MnIr3 (space group Pmm2); r2SCAN+SOC; orbital moment μL of Mn for spins parallel to the c axis 0.064 μ_B; orbital magnetic moment of manganese with spins along the b axis 0.069 μ_B
θ-alumina, diffusion of oxygen-site chlorine via oxygen vacancies, q=+3; DFT-r2SCAN; energy barrier for migration along [0 1 0] 2.41 eV; highest solute-jump saddle-point energy Esp 1.83 eV; Em in the (1 0 0) plane (upper bound) 2.91 eV; upper limit of the migration energy for three-dimensional diffusion 4.02 eV
Pd4AgZn5 (space group P4/mmm); DFT-r2SCAN (remark: metallic, and in good metals electrons carry most of the heat); ratio of bulk to shear moduli (K/G) 3.12; speed of sound (longitudinal) 4.52 km s⁻¹; S-wave velocity VS 2.14 km s⁻¹; Debye sound velocity vD 2.41 km s⁻¹; TD 296 K; minimum lattice thermal conductivity 0.83 W/m·K
C14H16N2O2 (space group P2_1); r2SCAN+SOC; valence-band spin-splitting energy 0.00 meV; CB spin splitting 0.00 meV